formula, space group, method, L*, a*, CIELAB b*, CIELAB chroma C*
Zr5RhSb3, P63/mcm, r²SCAN, 77, 0.00, 6, 6
AuRhSnSe₃, "Cmcm, #63", r²SCAN, 72, 4, 0.00, 4
MgCuAu2, P4/mmm, r²SCAN, 84, 5, 0.00, 5
ZrIrPdGa, "I4̄m2, #119", r²SCAN, 79, -1, 2, 2